Calculated properties

With r²SCAN, we obtain for Mo₆Fe₇ μ phase an energy above hull of 129 meV/atom, a cohesive energy of 4.98 eV/atom, a states at Fermi level of 0.95 per eV per atom, an unenhanced Sommerfeld coefficient of 29.1 mJ/(mol K²) and a density of 9.29 g/cm³. Calculations on La₃Mg₂Bi₆ in #12 with r2SCAN+rVV10 yield an energy above hull of 0.0 meV/atom, a cohesive energy of 3.70 eV/atom, a states at Fermi level of 0.13 per eV per atom, an unenhanced Sommerfeld coefficient of 3.3 mJ/(mol K²), a density of 8.17 g/cm³ and a formation energy with spin-orbit coupling of -0.807 eV/atom.